compound  space group  functional  wavelength of the dip in R(λ) [nm]  reflectivity at the dip [%]
FeCo3  P4/nmm  r²SCAN  560  48
TaSe5  Cmcm  r2SCAN+rVV10  410  27
In6SnBi4  P-6m2  r2SCAN+rVV10  610  73
CaIrCuSi2  I-4m2  r²SCAN  440  31
CaPd2SbH  Cmcm  r²SCAN  550  32
Ca3YAu4  Im-3m  r²SCAN  520  29
Sr3BiS4  I4/mmm  r2SCAN+rVV10  510  8
ZrNbMoIr  F-43m  r²SCAN  660  57